Q: What does r²SCAN with HSE06 band edges give for Ni2In3 on 6H-SiC(000-1) (remark: this method failed its lab check)?
A: The Schottky barrier to the conduction band is 1.16 eV and the Schottky barrier to the valence band is 1.75 eV.

Task: estimate the r²SCAN+rVV10 with HSE06 band edges result for a Ti₃SiC₂(0001) contact on SrTiO₃(100) (remark: this method failed a lab check: a barrier's change between two metals on one substrate).
Answer: Schottky barrier to the conduction band 0.0888 eV and Schottky barrier to the valence band 3.25 eV

Q: What does r²SCAN with HSE06 band edges give for YSi/ZnS(001) (remark: this method failed a lab check: a barrier's change between two contacts on one III–V crystal; this method failed a lab check: a barrier's change between two nitrides or other such compounds on Si or Ge)?
A: The Schottky barrier to the conduction band is 1.08 eV and the Schottky barrier to the valence band is 2.28 eV.

Q: What does r²SCAN+rVV10 with HSE06 band edges give for monolayer WSSe (S side down) on NbS2 (remark: this method failed a lab check: a barrier's change between two contacts, against spectra)?
A: The Schottky barrier to the conduction band is 1.77 eV and the Schottky barrier to the valence band is 0.160 eV.

Task: estimate the r²SCAN+rVV10 with HSE06 band edges result for Rh(001)/Sc₂Si₂O₇(110) (thortveitite type).
Answer: Schottky barrier to the conduction band 2.36 eV

Task: estimate the r²SCAN with HSE06 band edges result for SrGe/Si(111).
Answer: Schottky barrier to the conduction band 0.69 eV and Schottky barrier to the valence band 0.43 eV

Q: What does r²SCAN with HSE06 band edges give for HfMo₂/GaSb(001) (remark: this method failed its lab check)?
A: The Schottky barrier to the conduction band is 0.35 eV and the Schottky barrier to the valence band is 0.19 eV.

Q: What does r²SCAN with HSE06 band edges give for Pt/Ge(001)?
A: The Schottky barrier to the conduction band is 0.60 eV and the Schottky barrier to the valence band is 0.06 eV.
Measurements on Pt on Ge find a Schottky barrier for electrons of 0.57 eV (single crystal, (100) face, n-type, sputtered Pt, ideality factor 1.08, I-V).

Task: estimate the r²SCAN+rVV10 with HSE06 band edges result for a Nb₄AlC₃(0001) contact on MgS(100) (remark: this method failed a lab check: a barrier's change between two metals on one substrate).
Answer: Schottky barrier to the conduction band 0.459 eV and Schottky barrier to the valence band 3.38 eV

Task: estimate the r²SCAN with HSE06 band edges result for TiSi/SiGe(110).
Answer: Schottky barrier to the conduction band 0.63 eV and Schottky barrier to the valence band 0.40 eV

Q: What does r²SCAN with HSE06 band edges give for Hf₃Si₂/Si(001) (remark: this method failed its lab check)?
A: The Schottky barrier to the conduction band is 0.23 eV and the Schottky barrier to the valence band is 0.89 eV.

Q: What does r²SCAN+rVV10 with HSE06 band edges give for P4/mbm V3B2(100) on Ima2 Sr2In2O5(100) (remark: this method failed a lab check: a barrier's change between two metals on one substrate)?
A: The Schottky barrier to the conduction band is -0.0107 eV and the Schottky barrier to the valence band is 2.31 eV.

Task: estimate the r²SCAN with HSE06 band edges result for IrGe/GaAs(110) (remark: this method failed a lab check: a barrier's change between two contacts on one III–V crystal; this method failed a lab check: a barrier's change between two nitrides or other such compounds on Si or Ge).
Answer: Schottky barrier to the conduction band 0.718 eV and Schottky barrier to the valence band 0.508 eV

Task: estimate the r²SCAN with HSE06 band edges result for Be/BAs(110) (remark: this method failed a lab check: a barrier's change between two contacts on one III–V crystal; this method failed a lab check: a barrier's change between two nitrides or other such compounds on Si or Ge).
Answer: Schottky barrier to the conduction band 1.24 eV and Schottky barrier to the valence band 0.52 eV

Task: estimate the r²SCAN+rVV10 with HSE06 band edges result for a Cu₂GeTe₃(010) contact on BaAgP(10-12) (remark: this method failed a lab check: a barrier's change between two metals on one substrate).
Answer: Schottky barrier to the conduction band 0.67 eV and Schottky barrier to the valence band 0.07 eV

Task: estimate the r²SCAN with HSE06 band edges result for Pd on ZnO(10-10) (remark: this method failed its lab check).
Answer: Schottky barrier to the conduction band 0.62 eV and Schottky barrier to the valence band 1.88 eV
Measurements on Pd on ZnO find a Schottky barrier for electrons of 0.68 eV (300 K, n-type, highest reported value).

Q: What does r²SCAN with HSE06 band edges give for Ir₂Si/Si(001), with Sb segregation (remark: this method failed its lab check)?
A: The Schottky barrier to the conduction band is 0.58 eV and the Schottky barrier to the valence band is 0.54 eV.

Q: What does r²SCAN+rVV10 with HSE06 band edges give for a Ni₃P(100) contact on TiO₂(100) (P4₂/mnm), fit 2 (remark: this method failed a lab check: a barrier's change between two metals on one substrate)?
A: The Schottky barrier to the conduction band is 0.471 eV and the Schottky barrier to the valence band is 2.90 eV.

Q: What does r²SCAN+rVV10 with HSE06 band edges give for Fe(110)/Mg₂SiO₄(100) (olivine type)?
A: The Schottky barrier to the conduction band is 3.01 eV.

Task: estimate the r²SCAN with HSE06 band edges result for CaSi/AlGaN₂(000-1) (remark: this method failed its lab check).
Answer: Schottky barrier to the conduction band 2.12 eV and Schottky barrier to the valence band 2.07 eV

Q: What does r²SCAN+rVV10 with HSE06 band edges give for a ScSi(001) contact on InNbO₄(010) (remark: this method failed a lab check: a barrier's change between two metals on one substrate)?
A: The Schottky barrier to the conduction band is 0.67 eV and the Schottky barrier to the valence band is 4.20 eV.

Q: What does r²SCAN with HSE06 band edges give for TaPt₃/Ge(111) (remark: this method failed its lab check)?
A: The Schottky barrier to the conduction band is 0.71 eV and the Schottky barrier to the valence band is -0.06 eV.

Task: estimate the r²SCAN+rVV10 with HSE06 band edges result for Im-3m V(110) on Fm-3m Cs2GeF6(111) (remark: this method failed a lab check: a barrier's change between two metals on one substrate).
Answer: Schottky barrier to the conduction band 0.707 eV and Schottky barrier to the valence band 8.09 eV

Task: estimate the r²SCAN+rVV10 with HSE06 band edges result for a Ti₃Al(0001) contact on CaZn₂As₂(0001) (remark: this method failed a lab check: a barrier's change between two metals on one substrate).
Answer: Schottky barrier to the conduction band 0.73 eV and Schottky barrier to the valence band 0.49 eV